Simulation summary

V2MoAl (P4/mmm) was studied in r²SCAN, where its abs(C_Q) for Mo equals 1.78 MHz, its max. NQR freq. (Mo) equals 0.533 MHz, its main component V_zz of the EFG tensor at Al equals 1.26 ×10²¹ V/m², its asymmetry parameter η of the Al EFG tensor equals 0.00, its abs(C_Q) for Al equals 4.45 MHz and its max. NQR freq. (Al) equals 1.34 MHz.